DFT results

Compound, Space group, Theory, Result
RuScSb, P6̄2m, r2SCAN, cell volume V (Z = 3) 169.3 Å³
Ta₂SrRb₂O₇, I4/mmm, r2SCAN, volume of the conventional unit cell (Z = 2) 361.0 Å³
AgInSn, F-43m, PBEsol, volume of the conventional unit cell (Z = 4) 288.6 Å³; volume per atom 24.05 Å³
AlZnBa₂, P4/mmm, PBEsol, volume of the conventional unit cell 131.0 Å³; number of atoms in the cell 4
Zr4Pt2Pd2AlGa3, Imm2, PBEsol, cell volume V 401.0 Å³; number of formula units Z 2
TlAg, Pm-3m, PBE+D3(BJ), unit-cell volume 44.69 Å³; number of atoms in the cell 2
NbMnO₃, R3̄c, PBEsol, conventional cell volume (hexagonal axes) 342.1 Å³; number of atoms in the cell 30
Al₂Ga₃N₃As₂, Cm, PET-OMat-S (machine-learned potential), conventional cell volume 306.6 Å³; number of formula units Z 2
InYBaTe₃, C2/m, PBE, unit-cell volume 890.4 Å³; number of atoms in the cell 24; volume per atom 37.10 Å³
Sc5Ge3, P63/mcm, PBEsol, unit cell volume 312.8 Å³; number of formula units Z 2
C₁₈H₁₅BrO₃, P2₁, r²SCAN+rVV10, cell volume (Z = 2) 748.1 Å³; volume per atom 10.11 Å³
Cu₂Pt₃, P4/m, PBEsol, volume of the conventional unit cell (10 atoms) 136.8 Å³
iridium diphosphide (IrP₂), P2₁/c, HSE06, cell volume V (12 atoms) 180.3 Å³; volume per atom 15.03 Å³
NbOCl₂F, Cmc2₁, r²SCAN+rVV10, conventional cell volume (20 atoms) 428.0 Å³; volume per atom 21.40 Å³
Rh₂FeGe, I4/mmm, PBEsol, unit cell volume 105.4 Å³; number of atoms in the cell 8
Pd3Pb2Sb, P63/mmc, PBEsol, unit cell volume (12 atoms) 251.5 Å³
6R-calcium digermanide, R3̄m, rev-vdW-DF2, "unit cell volume (hexagonal axes, 18 atoms) 421.2 Å³"
TiHf₃S₃Se₅, Pm, rVV10, unit-cell volume 287.0 Å³; number of formula units Z 1
In₂PtLa₆, P6̄2m, r2SCAN, conventional cell volume 291.8 Å³; number of formula units Z 1; volume per atom 32.42 Å³
Pt₁₄NbTi, P1̄, SevenNet-0 (machine-learned potential), cell volume V (16 atoms) 251.7 Å³
Be₂CaCS, P3m1, PBEsol+D3(BJ), volume of the conventional unit cell 60.87 Å³; number of atoms in the cell 5
RbRuBrCl6, P1, r²SCAN+rVV10, conventional cell volume 256.6 Å³; number of atoms in the cell 9
ZnLi₂Ge, F4̄3m, LDA, unit-cell volume 213.2 Å³; number of atoms in the cell 16
B2 ruthenium aluminide, -, LAK, unit cell volume (Z = 1) 27.16 Å³
Li3Mg2BiO6, C2/m, HSE06, unit cell volume (Z = 2) 237.5 Å³
LiH, Fm-3m, PBEsol, unit cell volume 63.08 Å³; number of atoms in the cell 8
AgZn4Pd2AuO8, Pmmm, HSE06, volume of the conventional unit cell (16 atoms) 205.3 Å³
spinel nickel cobalt sulfide, -, r2SCAN, cell volume V 804.2 Å³; number of atoms in the cell 56
AuZnAg₂Rh₂Y₆Mg₆, P6̄, PBEsol, cell volume 390.4 Å³; number of atoms in the cell 18
WSiO₄, P4̄2₁m, LDA, cell volume (Z = 2) 109.1 Å³
TiZrSe₄, Cmmm, WC, unit cell volume 288.2 Å³; number of atoms in the cell 12; volume per atom 24.01 Å³
GaBi₃Te₆, R3m, HSE06+D3, "cell volume V (hexagonal axes, Z = 3) 914.7 Å³"